First-principles data

According to HSE06 + SOC, the interface of Ge with Hg0.25Zn0.5Cd0.25S, pseudomorphic on Ge(110) has a hole barrier from the first layer into the second layer of 1.773 eV, a calculated band gap E_g of the first layer of 0.716 eV and a calculated band gap E_g of the second layer of 2.002 eV.

At the HSE06 + SOC level, holes in Mg2SnO4 (space group Pbam, No. 55) shows a (S²σ/τ)_max at T = 300 K of 28 ×10¹⁰ W/(m K² s), a (S²σ/τ)_max at T = 600 K of 58 ×10¹⁰ W/(m K² s) and a (S²σ/τ)_max at T = 900 K of 69 ×10¹⁰ W/(m K² s).

At the r2SCAN level, Tm5Ir3 (space group P4/ncc, No. 130) (remark: 4f levels left out) shows a calculated band gap in the presence of spin-orbit coupling of 0.00 eV.

At the r2SCAN+U level, Ba2Ti5O9 (space group Pmm2) shows a relative change in cell parameter a (%) for a relative volume change of 1% of 0.29, a percent change in lattice parameter b per 1% change in volume of 0.32 and a percent expansion of the c axis for 1% volume expansion of 0.39.

According to r2SCAN, the (100) facet of α-ZrW2O8 (remark: perhaps lowered by a distortion) has a surface formation energy of 0.60 J/m^2.

According to HSE06, a native oxygen interstitial (O_{i}) in melt-quenched amorphous strontium-titanium-oxygen (20 at.% Sr, 20 at.% Ti and 60 at.% O) (averaged over sites) (remark: this method failed its lab check; a learned potential made the glass) has a Hubbard correlation energy U_eff of the center with charge 0 of 1.16 eV and a Hubbard correlation energy U_eff of the center with charge -1 of -1.00 eV.

At the r2SCAN level, Ag8Pt(BC4N4)7(CN)4 (space group P1, No. 1) shows a density of 2.29 g/cm³, an energy relative to competing phases of 588 meV atom⁻¹ and a cohesive energy of 5.52 eV/atom.

At the r2SCAN level, TiNb2WCo2 (space group I4mm, No. 107) (+3% equibiaxial strain in (001), other strain components zero) shows a near-Fermi-level density of states (DOS, window half-width ≈ 0.4 eV) of 1.097 states/eV per atom, a strain energy of 39.28 meV atom⁻¹ and an average in-plane normal stress (+ tensile, − compressive) of 13.30 GPa.

At the r2SCAN+U level, MnVSb2O8 (space group Cmmm) shows an E_f of -1.94 eV/atom.

At the HSE06 + SOC level, Ba4SbPO (space group I4mm, No. 107) shows an intrinsic Seebeck coefficient along the a axis at 600 K of -167 μV/K, an intrinsic Seebeck coefficient along the a axis at 900 K of -168 μV/K, an intrinsic S_cc(600 K) of -304 μV/K and an intrinsic S_cc(900 K) of -245 μV/K.

According to optB88-vdW, YPdAs (space group P-6m2, No. 187) has a cell volume per atom of 20.6 Å^3/atom.

According to DD-RSH-CAM, aluminum in an interstitial position (Al_{i}) in zircon-type HfSiO4 has an avg. phonon energy (h⁺ capture at q = 0) of 77 meV and a vertical emission energy for radiative hole capture by the 0 state of 6.24 eV.